Computed values

We ran r²SCAN on tetragonal Cu<sub>2</sub>NiBS<sub>4</sub> in I-4 and found that its energy above hull is 5 meV/atom, its cohesive energy is 4.23 eV/atom, its states at Fermi level is 0.20 per eV per atom, its unenhanced Sommerfeld coefficient is 3.84 mJ/(mol K²) and its density is 4.34 g/cm³.

We ran r²SCAN on monoclinic Ba<sub>5</sub>Sb in C2/m and found that its energy above hull is 82 meV/atom, its cohesive energy is 2.60 eV/atom, its states at Fermi level is 0.88 per eV per atom, its unenhanced Sommerfeld coefficient is 12.42 mJ/(mol K²), its density is 3.87 g/cm³ and its formation energy with spin-orbit coupling is -0.476 eV/atom.

We ran r²SCAN on orthorhombic Y<sub>5</sub>ScZn<sub>4</sub> in Pmmm and found that its energy above hull is 29 meV/atom, its cohesive energy is 3.35 eV/atom, its states at Fermi level is 0.83 per eV per atom, its unenhanced Sommerfeld coefficient is 19.6 mJ/(mol K²) and its density is 5.18 g/cm³.

We ran r2SCAN+rVV10 on monoclinic Ba<sub>8</sub>IrO<sub>2</sub> in C2/m and found that its energy above hull is 54 meV/atom, its cohesive energy is 3.90 eV/atom, its states at Fermi level is 0.51 per eV per atom, its unenhanced Sommerfeld coefficient is 13.2 mJ/(mol K²), its density is 4.14 g/cm³ and its formation energy with spin-orbit coupling is -1.065 eV/atom.

When orthorhombic Mg<sub>5</sub>RhCu in Cmcm is calculated with r²SCAN, the energy above hull is 128 meV/atom, the cohesive energy is 2.68 eV/atom, the states at Fermi level is 0.34 per eV per atom, the unenhanced Sommerfeld coefficient is 5.60 mJ/(mol K²) and the density is 3.67 g/cm³.

When orthorhombic EuCoAs<sub>2</sub> in Cmcm is calculated with r²SCAN, the energy above hull is 22 meV/atom, the cohesive energy is 3.93 eV/atom, the states at Fermi level is 0.67 per eV per atom, the unenhanced Sommerfeld coefficient is 6.32 mJ/(mol K²) and the density is 7.95 g/cm³.

When rhombohedral Sr<sub>2</sub>Mg<sub>17</sub> in R-3m is calculated with r²SCAN, the energy above hull is 0.0 meV/atom, the cohesive energy is 1.77 eV/atom, the states at Fermi level is 0.46 per eV per atom, the unenhanced Sommerfeld coefficient is 20.3 mJ/(mol K²) and the density is 2.00 g/cm³.

When tetragonal Y<sub>2</sub>Ru<sub>5</sub>InSi<sub>2</sub> in P4/mbm is calculated with r²SCAN, the energy above hull is 2 meV/atom, the cohesive energy is 5.77 eV/atom, the states at Fermi level is 0.54 per eV per atom, the unenhanced Sommerfeld coefficient is 12.6 mJ/(mol K²) and the density is 8.61 g/cm³.

We ran r2SCAN+rVV10 on Cs2Gd2Bi2S in I4/mmm and found that its energy above hull is 4 meV/atom, its cohesive energy is 3.85 eV/atom, its states at Fermi level is 0.24 per eV per atom, its unenhanced Sommerfeld coefficient is 3.92 mJ/(mol K²), its density is 6.20 g/cm³ and its formation energy with spin-orbit coupling is -1.226 eV/atom.

We ran r²SCAN on monoclinic Ag<sub>5</sub>BiO<sub>5</sub> in C2/m and found that its energy above hull is 49 meV/atom, its cohesive energy is 3.18 eV/atom, its states at Fermi level is 0.22 per eV per atom, its unenhanced Sommerfeld coefficient is 5.7 mJ/(mol K²), its density is 8.58 g/cm³ and its formation energy with spin-orbit coupling is -0.330 eV/atom.

When tetragonal TiVAu in P4/nmm is calculated with r²SCAN, the energy above hull is 34 meV/atom, the cohesive energy is 4.54 eV/atom, the states at Fermi level is 1.01 per eV per atom, the unenhanced Sommerfeld coefficient is 7.17 mJ/(mol K²), the density is 10.13 g/cm³ and the formation energy with spin-orbit coupling is -0.303 eV/atom.

When orthorhombic Ta<sub>4</sub>VTe<sub>4</sub> in Pbam is calculated with r2SCAN+rVV10, the energy above hull is 1 meV/atom, the cohesive energy is 5.76 eV/atom, the states at Fermi level is 0.26 per eV per atom, the unenhanced Sommerfeld coefficient is 5.58 mJ/(mol K²), the density is 8.84 g/cm³ and the formation energy with spin-orbit coupling is -0.386 eV/atom.

When monoclinic Sc<sub>4</sub>BiAsTe<sub>2</sub> in P2/m is calculated with r²SCAN, the energy above hull is 61 meV/atom, the cohesive energy is 4.49 eV/atom, the states at Fermi level is 0.54 per eV per atom, the unenhanced Sommerfeld coefficient is 10.08 mJ/(mol K²), the density is 6.04 g/cm³ and the formation energy with spin-orbit coupling is -1.258 eV/atom.

We ran r²SCAN on orthorhombic Sc<sub>6</sub>CuAg<sub>5</sub> in Immm and found that its energy above hull is 8 meV/atom, its cohesive energy is 3.79 eV/atom, its states at Fermi level is 0.68 per eV per atom, its unenhanced Sommerfeld coefficient is 19.3 mJ/(mol K²) and its density is 6.21 g/cm³.

We ran r²SCAN on tetragonal Sc<sub>4</sub>RhPd<sub>3</sub> in P4/mmm and found that its energy above hull is 4 meV/atom, its cohesive energy is 5.18 eV/atom, its states at Fermi level is 0.58 per eV per atom, its unenhanced Sommerfeld coefficient is 10.96 mJ/(mol K²) and its density is 7.13 g/cm³.

When rhombohedral YRhIr<sub>2</sub>Ga<sub>4</sub> in R-3m is calculated with r²SCAN, the energy above hull is 84 meV/atom, the cohesive energy is 5.08 eV/atom, the states at Fermi level is 0.34 per eV per atom, the unenhanced Sommerfeld coefficient is 6.40 mJ/(mol K²), the density is 10.88 g/cm³ and the formation energy with spin-orbit coupling is -0.674 eV/atom.